ordered Ba$_{0.5}$Sr$_{0.5}$Au$_2$ (space group P6/mmm, no. 191); DFT (r2SCAN); conventional cell volume (6 atoms) 161.1 Å³; volume per atom 26.85 Å³
magnesium cadmium telluride (Mg$_2$CdTe$_3$) (space group Cc, no. 9); hybrid DFT (HSE06); conventional cell volume 822.3 Å³; number of atoms in the cell 24